Compound, Space group, Method, RPBE molecular adsorption energy of N2 [eV]
LaNi2Zn3(10-10) slab, "P6/mmm, no. 191", RPBE, -0.33